Simulation summary

## WMoS6 (P3m1)
PET-OMAD-S (machine-learned potential) results
remark: without LO-TO splitting
top optical phonon: 509 cm⁻¹